[r2SCAN+rVV10] MgTeO3 (Pnma): unit cell volume = 239.0 Å³, number of atoms in the cell = 20, volume per atom = 11.95 Å³
[GGA-PBE] GaAl2BAs4 (Pm): unit cell volume (8 atoms) = 168.0 Å³
[r2SCAN+D3(BJ)-ATM] YIn4As5 (I-4m2): unit cell volume = 584.6 Å³, number of formula units Z = 2
[HSE] Zn4SeSTe2 (Aem2): unit cell volume = 800.0 Å³, number of formula units Z = 4
[HSE] LuAgO2 (P63/mmc): unit cell volume (Z = 2) = 126.6 Å³, volume per atom = 15.82 Å³
[GGA-PBEsol] Au5Ag (P2/m): unit cell volume = 101.8 Å³, number of atoms in the cell = 6, volume per atom = 16.97 Å³
[r²SCAN] V4C2PS (P-6m2): unit cell volume = 88.90 Å³, number of atoms in the cell = 8
[HSE] MnRhO3 (R3): unit cell volume (hexagonal axes) = 308.7 Å³, number of formula units Z = 6, volume per atom = 10.29 Å³
[GGA-PBEsol] YSeO (Cmce): unit cell volume (Z = 8) = 420.4 Å³
[GAM] YZrSb (I4/mmm): unit cell volume (12 atoms) = 305.3 Å³, volume per atom = 25.44 Å³
[r2SCAN+rVV10] Co3Pt (P-6m2): unit cell volume = 48.46 Å³, number of formula units Z = 1
[r²SCAN] TiCr2CN2 (P3m1): unit cell volume = 51.76 Å³, number of atoms in the cell = 6
[r²SCAN] TaNbC2 (I41/amd): unit cell volume (16 atoms) = 178.9 Å³
[r²SCAN] Ca2YbTaO6 (P21/c): unit cell volume (20 atoms) = 256.8 Å³
[r2SCAN+rVV10] CsK2P (P63mc): unit cell volume (8 atoms) = 301.0 Å³
[r²SCAN] YPd4Ga3 (P63/mmc): unit cell volume (16 atoms) = 264.6 Å³
[SevenNet-l3i5 (machine-learned potential)] Ru4Ni5 (I4/mmm): unit cell volume = 221.0 Å³, number of formula units Z = 2, volume per atom = 12.28 Å³
[rev-vdW-DF2] tin telluride (SnTe) (Pnma): unit cell volume = 256.7 Å³, number of formula units Z = 4
[BLYP] CoNi3Sn4 (R3): unit cell volume (hexagonal axes, 24 atoms) = 426.4 Å³
[rVV10] tin sesquiselenide (Sn2Se3) (R-3m): unit cell volume (hexagonal axes, 15 atoms) = 407.2 Å³
[rVV10] Y3Si2 (R-3m): unit cell volume (hexagonal axes) = 427.1 Å³, number of atoms in the cell = 15, volume per atom = 28.48 Å³
[r2SCAN+rVV10] GeTeS (P21/c): unit cell volume (Z = 4) = 345.6 Å³
[r²SCAN] ScFe10Si2 (C2/m): unit cell volume (26 atoms) = 323.2 Å³
[r²SCAN] Ti2AgAl3 (R-3m): unit cell volume (hexagonal axes) = 292.5 Å³, number of formula units Z = 3, volume per atom = 16.25 Å³
[r2SCAN+D3(BJ)-ATM] LaCuOTe (P4/nmm): unit cell volume (Z = 2) = 161.2 Å³
[r²SCAN] antifluorite potassium oxide: unit cell volume = 257.6 Å³, number of formula units Z = 4, volume per atom = 21.47 Å³
[r²SCAN] Sr2Zn7F18 (P-1): unit cell volume (27 atoms) = 325.6 Å³
[r²SCAN] Cu3ZnS4 (P3m1): unit cell volume = 142.6 Å³, number of atoms in the cell = 8
[HSE] CuAu-ordered InCuTe2 (P-4m2): unit cell volume = 122.4 Å³, number of formula units Z = 1
[r²SCAN] MgCuAs (P4/nmm): unit cell volume = 98.34 Å³, number of formula units Z = 2
[r2SCAN+rVV10] RuGa3 (P42/mnm): unit cell volume = 278.1 Å³, number of atoms in the cell = 16
[GGA-PBE] alpha-zinc chloride: unit cell volume = 336.1 Å³, number of atoms in the cell = 12